formula, symmetry, functional, result
NaBiTe2, R-3m, rev-vdW-DF2, cell volume (hexagonal axes) 403.6 Å³; number of atoms in the cell 12
Cs2AgSnBr5Cl, I4mm, DFT-LDA, unit cell volume 629.4 Å³; number of formula units Z 2
PdBiSb, P-1, DFT-LDA, conventional cell volume 140.5 Å³; number of formula units Z 2
HgCdSe2, P3m1, r²SCAN, unit cell volume 233.8 Å³; number of formula units Z 2; volume per atom 29.23 Å³
Cs2Ag2F9, C2/m, r²SCAN, unit cell volume 522.6 Å³; number of atoms in the cell 26; volume per atom 20.10 Å³
tetragonal zinc orthotitanate, -, GGA-PBEsol, conventional cell volume (28 atoms) 301.4 Å³
LaBiS3, Pnma, r²SCAN+rVV10, unit-cell volume 505.6 Å³; number of formula units Z 4
Ca2ZnGa7, C2, r²SCAN, unit cell volume (Z = 2) 388.8 Å³
In3AlP3As, Amm2, BEEF-vdW, unit cell volume 414.0 Å³; number of atoms in the cell 16; volume per atom 25.87 Å³
MgIn2HfN4, P2/m, r²SCAN, unit-cell volume 94.79 Å³; number of formula units Z 1; volume per atom 11.85 Å³
SmCe, P4/mmm, PET-OMat-S (machine-learned potential), cell volume 63.34 Å³; number of atoms in the cell 2
RbCa2InBr6, Amm2, r²SCAN+rVV10, conventional cell volume 645.4 Å³; number of atoms in the cell 20
CoFe2Ni, P4/mmm, EAM (force field), unit cell volume 45.45 Å³; number of formula units Z 1; volume per atom 11.36 Å³
Bi2P2Te4IBr3, Cm, PET-OMat-S+D3(BJ) (machine-learned potential), unit cell volume (24 atoms) 750.5 Å³
Pr2Zn17, P63/mmc, r²SCAN, cell volume V (38 atoms) 608.0 Å³
NdScGe, I4/mmm, r²SCAN+rVV10, unit cell volume 294.7 Å³; number of atoms in the cell 12; volume per atom 24.56 Å³
CuZn2InSe4, I-42m, r²SCAN+rVV10, cell volume V 373.3 Å³; number of formula units Z 2; volume per atom 23.33 Å³
InGa2AlAs4, Amm2, r²SCAN-L, cell volume V 389.6 Å³; number of formula units Z 2
CuCoF4, I4/mcm, r²SCAN+U, unit cell volume 253.2 Å³; number of formula units Z 4
La2MnPd4Ge3, P-4m2, r²SCAN, conventional cell volume 195.6 Å³; number of atoms in the cell 10
TaCoGe, P4/nmm, HISS, cell volume V 81.84 Å³; number of formula units Z 2
SrIn2P2, R-3m, GGA-PBEsol, conventional cell volume (hexagonal axes) 386.6 Å³; number of formula units Z 3
Mo3Mn3B4, Amm2, r²SCAN, unit-cell volume (Z = 2) 205.4 Å³
K2MgSiSe4, I-42m, r²SCAN+rVV10, unit cell volume 415.5 Å³; number of atoms in the cell 16